Simulation summary

Compound & Symmetry & Method & Result & experimental value \\
\hline
RbVB2O6 & Cc & LDA & crystal density 3.47 g cm⁻³ & - \\
Eu$_2$PbSnTe$_4$ & P4/mmm, no. 123 & r²SCAN & crystal density 6.81 g cm⁻³; formation energy with respect to competing phases 11 meV per atom; cohesive energy E$_c$ 3.61 eV atom⁻¹ & - \\
Fe3Ge2Sb & P6/mmm & GGA-PBE & crystal density 7.85 g cm⁻³; formation energy with respect to competing phases 31 meV per atom; cohesive energy E$_c$ 4.23 eV atom⁻¹; electronic DOS g(E$_F$) 0.89 per eV per atom & - \\
GeSeTe & I2$_1$2$_1$2$_1$, no. 24 & r²SCAN & crystal density 4.80 g cm⁻³; formation energy with respect to competing phases 14 meV per atom; cohesive energy E$_c$ 3.06 eV atom⁻¹ & GeSeTe (β): density 5.2 g/cm³ (phase obtained by shock compression) \\
CaMnO$_2$ & C2/c, no. 15 & r2SCAN+U & crystal density 4.28 g cm⁻³; formation energy with respect to competing phases 22 meV per atom & - \\
Al$_5$CoSc & P4/mmm, no. 123 & r²SCAN & crystal density 3.55 g cm⁻³; formation energy with respect to competing phases -7 meV per atom; cohesive energy E$_c$ 4.29 eV atom⁻¹; electronic DOS g(E$_F$) 0.30 per eV per atom & - \\
K$_2$Co(HPO$_3$)$_2$·2H$_2$O & C2/m, no. 12 & r²SCAN & crystal density 2.52 g cm⁻³; formation energy with respect to competing phases 65 meV per atom; cohesive energy E$_c$ 4.22 eV atom⁻¹ & - \\
AlHgInTe$_4$ & I$\bar{4}$, no. 82 & r²SCAN & crystal density 5.80 g cm⁻³; formation energy with respect to competing phases 1 meV per atom; cohesive energy E$_c$ 2.66 eV atom⁻¹ & - \\
FeO$_8$S$_2$Tl & C2/m, no. 12 & r²SCAN & crystal density 4.31 g cm⁻³; cohesive energy E$_c$ 4.44 eV atom⁻¹ & - \\
Ba$_8$P$_3$Pt$_3$ & R3, no. 146 & r²SCAN & crystal density 6.43 g cm⁻³; formation energy with respect to competing phases 23 meV per atom; cohesive energy E$_c$ 4.14 eV atom⁻¹; electronic DOS g(E$_F$) 0.59 per eV per atom & - \\
Ga$_2$S$_4$Sr & Cccm, no. 66 & r²SCAN & crystal density 3.53 g cm⁻³; formation energy with respect to competing phases 14 meV per atom; cohesive energy E$_c$ 4.12 eV atom⁻¹ & - \\
Ag$_3$Cl$_6$Cs$_2$Li & C2, no. 5 & r2SCAN+rVV10 & crystal density 3.99 g cm⁻³; formation energy with respect to competing phases 47 meV per atom; cohesive energy E$_c$ 3.14 eV atom⁻¹ & - \\
O$_3$U & P6$_3$/mmc, no. 194 & r2SCAN+rVV10 & crystal density 7.70 g cm⁻³; formation energy with respect to competing phases 546 meV per atom; cohesive energy E$_c$ 6.33 eV atom⁻¹ & O3U (phase not stated): density 7.29 g/cm³ (288 to 298 K) \\
AgC$_2$N$_2$Rb$_3$ & P$\bar{3}$m1, no. 164 & r²SCAN & crystal density 3.27 g cm⁻³; formation energy with respect to competing phases 180 meV per atom; cohesive energy E$_c$ 3.92 eV atom⁻¹ & - \\
Ag$_2$BiMg$_2$Sb & P$\bar{4}$m2, no. 115 & GGA-PBEsol & crystal density 7.035 g cm⁻³; nearest-neighbor distance averaged over all atoms 2.824 Å; average bond length from Sb to its 4 closest atoms 2.798 Å; average bond length from Bi to its 4 closest atoms 2.875 Å & - \\
F$_6$LiSb & P4$_2$/m, no. 84 & GGA-PBE & crystal density 2.90 g cm⁻³; formation energy with respect to competing phases 19 meV per atom; cohesive energy E$_c$ 3.89 eV atom⁻¹ & - \\
RhSc$_2$Si$_2$ & C2/m, no. 12 & r²SCAN & crystal density 4.86 g cm⁻³; formation energy with respect to competing phases 18 meV per atom; cohesive energy E$_c$ 5.61 eV atom⁻¹; electronic DOS g(E$_F$) 0.50 per eV per atom & - \\
GdO$_2$SbTh & Cmce, no. 64 & r²SCAN & crystal density 8.96 g cm⁻³; formation energy with respect to competing phases 40 meV per atom; cohesive energy E$_c$ 6.65 eV atom⁻¹ & - \\
Ag$_7$Sn & Fm$\bar{3}$m, no. 225 & r²SCAN & crystal density 10.09 g cm⁻³; formation energy with respect to competing phases 12 meV per atom; cohesive energy E$_c$ 2.91 eV atom⁻¹; electronic DOS g(E$_F$) 0.21 per eV per atom & - \\
La$_2$Ni$_{11}$Sn$_6$ & R$\bar{3}$m, no. 166 & r²SCAN & crystal density 8.78 g cm⁻³; formation energy with respect to competing phases 170 meV per atom; cohesive energy E$_c$ 4.33 eV atom⁻¹; electronic DOS g(E$_F$) 0.64 per eV per atom & - \\
NS$_4$Ti & P$\bar{1}$, no. 2 & r2SCAN+rVV10 & crystal density 2.41 g cm⁻³; formation energy with respect to competing phases 72 meV per atom; cohesive energy E$_c$ 4.38 eV atom⁻¹ & - \\
Al$_2$N$_5$TaZn$_2$ & Cc, no. 9 & r²SCAN & crystal density 6.23 g cm⁻³; formation energy with respect to competing phases 21 meV per atom; cohesive energy E$_c$ 5.25 eV atom⁻¹ & - \\
N$_2$SiSr & I$\bar{4}$2d, no. 122 & r2SCAN+rVV10 & crystal density 4.58 g cm⁻³; formation energy with respect to competing phases 52 meV per atom; cohesive energy E$_c$ 5.49 eV atom⁻¹ & - \\
FeGeTa$_4$ & P4/mcc, no. 124 & r²SCAN & crystal density 14.45 g cm⁻³; formation energy with respect to competing phases 44 meV per atom; cohesive energy E$_c$ 6.93 eV atom⁻¹; electronic DOS g(E$_F$) 0.57 per eV per atom & - \\